Within GGA-PBEsol, tetragonal Mn5B2Ge (space group No. 140) is found to have a net magnetic moment of 7.65 μB per formula unit. hexagonal InNi2Sb (space group No. 187) was studied in r2SCAN meta-GGA, where its total spin moment equals 0.00 μB/formula unit. Within r2SCAN meta-GGA, cubic AlRuFeHf (space group No. 216) is found to have a magnetic moment per formula unit of 0.00 μB. monoclinic Sn2Ba3P4 (space group No. 14) was studied in r2SCAN+rVV10, where its magnetic moment equals 0.00 μB/formula unit. Within r2SCAN meta-GGA, CaCu5-type Cu5La is found to have a net moment of 0.00 μB/formula unit. Within DFT-LDA, orthorhombic FeCo (space group No. 65) is found to have a magnetic moment of 4.12 μB/formula unit. orthorhombic Ni2Nb5TiSi6 (space group No. 44) was studied in r2SCAN meta-GGA, where its magnetic moment per formula unit equals 0.00 μB. Within PBE+U, rhombohedral AlFe3Co2O8 (space group No. 160) is found to have a total magnetic moment per formula unit of 15.00 μB. Within r2SCAN meta-GGA, monoclinic GaPt3Pd6 (space group No. 11) is found to have a net magnetic moment of 0.00 μB/formula unit. Within r2SCANh, triclinic Mo7WZr4O32 (space group No. 1) is found to have a magnetic moment of 0.00 μB per formula unit. Within r2SCAN meta-GGA, hexagonal Mn3Ti3Si2As (space group No. 189) is found to have a total spin moment of 8.13 μB per formula unit. Within r2SCAN meta-GGA, CaRh (space group Cmcm) is found to have a total magnetic moment of 0.00 μB/formula unit. hexagonal CoBC (space group No. 187) was studied in GGA-PBEsol (remark: another spin order may be lower), where its net magnetic moment equals 1.65 μB per formula unit. cubic Mn2Au2OF6 (space group No. 227) was studied in r2SCAN meta-GGA (remark: another spin order may be lower), where its magnetic moment equals 8.00 μB/formula unit. Within r2SCAN+rVV10, AgUCl6 (space group C2/m) is found to have a net moment of 0.00 μB/formula unit. Within r2SCAN meta-GGA, tetragonal VCrN (space group No. 129) is found to have a magnetic moment per formula unit of 0.00 μB. Within r2SCAN+rVV10, rhombohedral Rh2ZnSiS6 (space group No. 166) is found to have a net moment of 0.00 μB/formula unit. Within GGA-PBE, BaNi5Sb3 (space group Cmcm) is found to have a total spin moment per formula unit of 0.00 μB. rutile MoO2 (space group No. 136) was studied in HSE06 hybrid DFT, where its total magnetic moment per formula unit equals 0.00 μB. tetragonal VPbO2H (space group No. 123) was studied in BLYP (remark: not the ground state), where its net magnetisation equals 1.91 μB per formula unit. Bi3SeS3 (space group P21/m) was studied in r2SCAN+rVV10, where its total spin moment equals 0.00 μB/formula unit. Within r2SCAN meta-GGA, orthorhombic CuCo3Y4 (space group No. 25) (remark: the magnetic order is undecided) is found to have a total magnetic moment of 0.00 μB/formula unit. Within HSE06+D3, tetragonal HgAg2GeSe4 (space group No. 82) is found to have a net moment per formula unit of 0.00 μB. Within HSEsol, monoclinic Ni10FeMn (space group No. 12) (remark: another spin order may be lower) is found to have a net moment of 14.82 μB/formula unit. Within r2SCAN meta-GGA, RhPt3Zn4 (space group P4/mmm) is found to have a total magnetization per formula unit of 0.00 μB. Within r2SCAN meta-GGA, tetragonal Ga3Lu (space group No. 139) is found to have a total magnetic moment per formula unit of 0.00 μB. trigonal VW3S5Se3 (space group No. 156) was studied in HSE06 hybrid DFT (remark: another spin order may be lower), where its magnetic moment equals 1.00 μB per formula unit. Within r2SCAN+U, rhombohedral NpEuO4 (space group No. 166) is found to have a net magnetic moment of 8.00 μB per formula unit. Within GGA-PBE, trigonal Ga2CaLiGe2 (space group No. 164) is found to have a total magnetic moment of 0.00 μB/formula unit. rhombohedral BiAc2I2 (space group No. 166) was studied in r2SCAN+rVV10, where its net magnetic moment equals 0.00 μB per formula unit. tetragonal GaBP2 (space group No. 122) was studied in r2SCAN meta-GGA, where its magnetic moment per formula unit equals 0.00 μB. tetragonal Al2Nb (space group No. 141) was studied in r2SCAN meta-GGA, where its total magnetic moment equals 0.00 μB per formula unit.